{"compound": "Cd₃Na₂S₆", "space_group": "P1", "method": "r2SCAN+rVV10", "conventional cell volume (11 atoms) [Å³]": 254.1, "volume per atom [Å³]": 23.10}
{"compound": "HfMgSc₂", "space_group": "P4/mmm", "method": "DFT (PBEsol)", "conventional cell volume (4 atoms) [Å³]": 90.42}
{"compound": "BaGa₄O₈Sr", "space_group": "P3̄1m", "method": "DFT (PBEsol)", "conventional cell volume [Å³]": 202.5, "number of formula units Z": 1, "volume per atom [Å³]": 14.46}
{"compound": "Ce₂CrN₃", "space_group": "Immm", "method": "DFT (r2SCAN)", "conventional cell volume [Å³]": 163.7, "number of atoms in the cell": 12}